First-principles data

| Compound | Space group | Functional | Remark | Result |
|---|---|---|---|---|
| Cl1 Ga1 S1 | Pbca | HSE06 | - | magnetic moment per formula unit 0.00 μB |
| 6H-SrIrO₃ | C2/c | r2SCAN | - | total magnetic moment per formula unit 1.0 μB |
| Cd1 In3 Sb4 | P4̄3m | r2SCAN | - | total magnetic moment per formula unit 0.00 μ_B |
| Co1 Ga1 Ge1 | P4/nmm | LDA | - | net magnetic moment 0.17 μB/formula unit |
| B2 Ba1 Ni5 | Immm | r2SCAN | - | magnetic moment 0.00 μB/formula unit |
| Ir2 Mn1 Ta1 | I4̄m2 | PBEsol | not the ground state | total spin moment 2.08 μB/formula unit |
| H1 La1 Mn1 Si1 | P4/nmm | r2SCAN | - | net magnetic moment 0.00 μB per formula unit |
| Co2 Cs1 O18 P6 | C2/m | r2SCAN+U | - | magnetic moment 0.00 μB per formula unit |
| Ag1 H6 Li1 Sr2 | Fm3̄m | r2SCAN+rVV10 | - | total magnetic moment per formula unit 0.00 μB |
| Ag2 Cr5 Ge4 O14 | P1 | r2SCAN | another spin order may be lower | net moment 4.0 μB/formula unit |
| Al1 Ge1 Os1 | P4mm | r2SCAN | - | net moment per formula unit 0.00 μB |
| Fe3Co2Ni | P4/mmm | PBE | - | total magnetic moment per formula unit 12.58 μB |
| Ca1 Pd1 Sn1 | Pnma | r2SCAN | - | total spin moment 0.00 μB per formula unit |
| Ga2 Mn5 Si1 | I4/mmm | r2SCAN | the magnetic order is undecided | magnetic moment 6.73 μB/formula unit |
| Ca1 Mn1 O5 Si1 | C2/c | PBE0 | - | magnetic moment per formula unit 0.00 μB |
| Ca1 Mg2 Ni2 | I4/mmm | r2SCAN | - | net moment per formula unit 0.00 μB |